DFT (r2SCAN) predicts that the (001) facet of BaW₄B₄ (C2/m, no. 12) has a work function φ of 2.6 eV.
rMS-RPBEl gives the (010) facet of PtAg (Pmmn, no. 59) (9.4 Å thick film) (remark: doubtful: the cells may differ in a second way, such as a distortion that only some of them made, so their differences needn't come from the stated change) a work function φ of 4.9 eV.
DFT (r2SCAN) predicts that the (010) facet of Pd₃Bi (Pmma, no. 51) (terminated by 2 Pd, with PdBi beneath) has a work function φ of 4.5 eV.
DFT-PBEsol predicts that the (11-20) surface of CuInSn (R-3m) (4.5 Å film) has a work function φ of 4.2 eV.
DFT (r2SCAN) gives the (112̄1) facet of HfRuSi (P6̄2m, no. 189) (terminated by 2 Si, with 2 Hf beneath) a work function φ of 4.3 eV.
DFT (r2SCAN) gives the (301) facet of UNi₈ (I4/mmm, no. 139) (ISPIN = 1) a work function φ of 4.4 eV.
DFT (r2SCAN) predicts that the (013) facet of Dy₂Ni₂Cu (Immm, no. 71) (ISPIN = 1) has a work function φ of 3.2 eV.
DFT (r2SCAN) gives the (112̄0) facet of Sc₆CoSb₂ (P6̄2m, no. 189) (terminated by 2 Sc, with CoSb₂ beneath) a work function φ of 3.3 eV.
DFT (r2SCAN) gives the (001) facet of Sr₂AlO₄ (I4/mmm, no. 139) a work function φ of 4.0 eV.
DFT (r2SCAN) predicts that the (0001) facet of Gd₂CBr (P6₃/mmc, no. 194) (Br-terminated, with Gd beneath) has a work function φ of 4.8 eV.
DFT-PBEsol gives the (110) facet of Mn₃InN (Pm3̄m, no. 221) a work function φ of 4.4 eV.
DFT (r2SCAN) predicts that the (100) facet of ScTiN (Pnma, no. 62) (5.3 Å thick film) (remark: doubtful: the cells may differ in a second way, such as a distortion that only some of them made, so their differences needn't come from the stated change) has a work function φ of 3.3 eV.
DFT (r2SCAN) gives the (110) facet of Sr₃Pt₄Al₄ (I4̄3m, no. 217) (terminated by half a plane of Sr, with Pt beneath) a work function φ of 2.6 eV.
DFT-PBEsol gives a slab cut parallel to the (110) plane of Nb₄W₃Mo₄ (thickness: approx. 9 Å, indexing: ordered cell, substitution: Cr for outermost W) a work function φ of 4.2 eV.
DFT (r2SCAN) predicts that the (112̄0) facet of Sr₄Mn₃Ge₃O₁₅ (P6₃/m, no. 176) (terminated by 3 O, with SrGeO beneath) has a work function φ of 3.3 eV.
DFT (r2SCAN) gives the (100) facet of Heusler ScPd₂Al (Fm3̄m, no. 225) (ScAl-terminated, with 2 Pd beneath) a work function φ of 3.5 eV.